Compound & Symmetry & Case & Method & Result & experiment \\
\hline
cubic InRh5S8 & F-43m & absolute temperature 300 K & r2SCAN & lattice thermal conductivity 4.1 W/(m K); isotopically pure lattice thermal conductivity 4.1 W/(m K); lattice thermal conductivity in 100 nm grains 2.9 W/(m K); lattice thermal diffusivity 2.0 mm²/s; isochoric heat capacity 2.03 MJ/(m³ K); heat capacity weighted anharmonic linewidth percent of frequency 0.99 & - \\
triclinic Dy2Cu(SO4)2(TeO3)2 & P-1 & absolute temperature 300 K & r2SCAN & lattice thermal conductivity (a) 2.7 W/(m K); lattice thermal conductivity (b) 1.9 W/(m K); lattice thermal conductivity (c) 2.1 W/(m K) & - \\
triclinic GeTeSe & P1 & absolute temperature 300 K & r2SCAN+rVV10 & lattice thermal conductivity (a) 4.8 W/(m K); lattice thermal conductivity (b) 1.6 W/(m K); lattice thermal conductivity (c) 0.75 W/(m K) & - \\
orthorhombic MnTi2SbO8 & Cmmm & absolute temperature 300 K & r2SCAN+U & lattice thermal conductivity (a) 10 W/(m K); lattice thermal conductivity (b) 9.1 W/(m K); lattice thermal conductivity (c) 12 W/(m K) & - \\
cubic La3Au3Bi4 & I-43d & absolute temperature 600 K & r2SCAN+rVV10 & lattice thermal conductivity 0.83 W/(m K); isotopically pure lattice thermal conductivity 0.83 W/(m K); lattice thermal conductivity in 100 nm grains 0.63 W/(m K); lattice thermal diffusivity 0.55 mm²/s; isochoric heat capacity 1.50 MJ/(m³ K); heat capacity weighted anharmonic linewidth percent of frequency 3.2 & - \\
ZrNI & R-3m & at 600 K & r2SCAN+rVV10 & lattice thermal conductivity (a) 7.4 W/(m K); lattice thermal conductivity (b) 7.4 W/(m K); lattice thermal conductivity (c) 0.83 W/(m K) & - \\
51R-SiC & R3m & absolute temperature 300 K & r2SCAN & lattice thermal conductivity 400 W/(m K); isotopically pure lattice thermal conductivity 440 W/(m K); lattice thermal conductivity in 100 nm grains 86 W/(m K); lattice thermal diffusivity 190 mm²/s; isochoric heat capacity 2.14 MJ/(m³ K); heat capacity weighted anharmonic linewidth percent of frequency 0.13 & SiC (4H, P63mc): thermal conductivity = 4.9 W/(cm K) (298 K, high purity) \\
β-FeSe & P4/nmm & at 300 K & r2SCAN+rVV10 & lattice thermal conductivity (a) 9.0 W/(m K); lattice thermal conductivity (b) 9.0 W/(m K); lattice thermal conductivity (c) 1.5 W/(m K) & - \\
Li5ReN4 & Pmmn & at 300 K & r2SCAN & lattice thermal conductivity 8.4 W/(m K); isotopically pure lattice thermal conductivity 8.5 W/(m K); lattice thermal conductivity in 100 nm grains 5.0 W/(m K); lattice thermal diffusivity 3.1 mm²/s; isochoric heat capacity 2.70 MJ/(m³ K); heat capacity weighted anharmonic linewidth percent of frequency 2.0 & - \\
trigonal La6MgGe2S14 & P3 & absolute temperature 300 K & r2SCAN & lattice thermal conductivity (a) 1.9 W/(m K); lattice thermal conductivity (b) 1.9 W/(m K); lattice thermal conductivity (c) 2.5 W/(m K) & - \\
orthorhombic Ba2ZnAs2 & Cmc21 & absolute temperature 300 K & r2SCAN+rVV10 & lattice thermal conductivity (a) 2.8 W/(m K); lattice thermal conductivity (b) 0.87 W/(m K); lattice thermal conductivity (c) 1.2 W/(m K) & - \\
trigonal SrNiCoF6 & P-31c & absolute temperature 300 K & r2SCAN+U & lattice thermal conductivity (a) 4.0 W/(m K); lattice thermal conductivity (b) 4.0 W/(m K); lattice thermal conductivity (c) 3.3 W/(m K) & - \\
tetragonal KMgSb & P4/nmm & absolute temperature 600 K & r2SCAN+rVV10 & lattice thermal conductivity 2.0 W/(m K); isotopically pure lattice thermal conductivity 2.0 W/(m K); lattice thermal conductivity in 100 nm grains 1.6 W/(m K); lattice thermal diffusivity 1.5 mm²/s; isochoric heat capacity 1.30 MJ/(m³ K); heat capacity weighted anharmonic linewidth percent of frequency 3.3 & - \\
orthorhombic AgPdInO4 & Imma & absolute temperature 300 K & r2SCAN & lattice thermal conductivity 4.0 W/(m K); isotopically pure lattice thermal conductivity 4.0 W/(m K); lattice thermal conductivity in 100 nm grains 3.1 W/(m K); lattice thermal diffusivity 1.6 mm²/s; isochoric heat capacity 2.49 MJ/(m³ K); heat capacity weighted anharmonic linewidth percent of frequency 1.8 & - \\
orthorhombic Ba2TmInSe5 & Cmc21 & absolute temperature 300 K & r2SCAN+rVV10 & lattice thermal conductivity 1.8 W/(m K); isotopically pure lattice thermal conductivity 1.8 W/(m K); lattice thermal conductivity in 100 nm grains 1.3 W/(m K); lattice thermal diffusivity 1.3 mm²/s; isochoric heat capacity 1.37 MJ/(m³ K); heat capacity weighted anharmonic linewidth percent of frequency 1.4 & - \\
Na3AuO2 & P42/mnm & at 300 K & r2SCAN & lattice thermal conductivity 3.0 W/(m K); isotopically pure lattice thermal conductivity 3.0 W/(m K); lattice thermal conductivity in 100 nm grains 2.2 W/(m K); lattice thermal diffusivity 1.5 mm²/s; isochoric heat capacity 2.04 MJ/(m³ K); heat capacity weighted anharmonic linewidth percent of frequency 3.2 & - \\
monoclinic Ba3Mn2V4O14F2 & C2/m & absolute temperature 300 K & r2SCAN+U & lattice thermal conductivity (a) 1.4 W/(m K); lattice thermal conductivity (b) 2.3 W/(m K); lattice thermal conductivity (c) 1.6 W/(m K) & - \\
rhombohedral Zn3In2Se6 & R3 & absolute temperature 600 K & r2SCAN+rVV10 & lattice thermal conductivity (a) 2.0 W/(m K); lattice thermal conductivity (b) 2.0 W/(m K); lattice thermal conductivity (c) 2.0 W/(m K) & - \\
tetragonal La2EuS4 & I-42d & absolute temperature 600 K & r2SCAN & lattice thermal conductivity (a) 1.1 W/(m K); lattice thermal conductivity (b) 1.1 W/(m K); lattice thermal conductivity (c) 1.1 W/(m K) & - \\
monoclinic Zn3SeS2 & Cc & absolute temperature 300 K & r2SCAN & lattice thermal conductivity (a) 19 W/(m K); lattice thermal conductivity (b) 17 W/(m K); lattice thermal conductivity (c) 19 W/(m K) & - \\
tetragonal CaAg2O4 & I41/a & absolute temperature 600 K & r2SCAN & lattice thermal conductivity 5.5 W/(m K); isotopically pure lattice thermal conductivity 5.5 W/(m K); lattice thermal conductivity in 100 nm grains 4.1 W/(m K); lattice thermal diffusivity 1.8 mm²/s; isochoric heat capacity 3.06 MJ/(m³ K); heat capacity weighted anharmonic linewidth percent of frequency 2.5 & - \\
monoclinic SrGaTaO5 & C2/c & absolute temperature 600 K & r2SCAN & lattice thermal conductivity (a) 2.5 W/(m K); lattice thermal conductivity (b) 1.8 W/(m K); lattice thermal conductivity (c) 2.4 W/(m K) & - \\
cubic AgBi5Te8 & F-43m & absolute temperature 300 K & r2SCAN+rVV10 & lattice thermal conductivity 0.43 W/(m K); isotopically pure lattice thermal conductivity 0.43 W/(m K); lattice thermal conductivity in 100 nm grains 0.35 W/(m K); lattice thermal diffusivity 0.39 mm²/s; isochoric heat capacity 1.09 MJ/(m³ K); heat capacity weighted anharmonic linewidth percent of frequency 5.2 & - \\
monoclinic As2S5 & C2/c & absolute temperature 300 K & r2SCAN+rVV10 & lattice thermal conductivity 0.93 W/(m K); isotopically pure lattice thermal conductivity 0.93 W/(m K); lattice thermal conductivity in 100 nm grains 0.85 W/(m K); lattice thermal diffusivity 0.63 mm²/s; isochoric heat capacity 1.48 MJ/(m³ K); heat capacity weighted anharmonic linewidth percent of frequency 4.4 & - \\